DFT results

Q: What does DFT-r2SCAN give for the (201) surface plane of Ba8CuIn2 [C2/m] (Ba termination above Ba and Ba)?
A: The vacuum work function is 2.2 eV.

Q: What does DFT-r2SCAN give for BaSrZn2In2 [P-3m1]?
A: The In 5p PDOS per atom integrated over occupied states is 3.3 and the band center ε_5p − EF of occupied In states is -1.44 eV.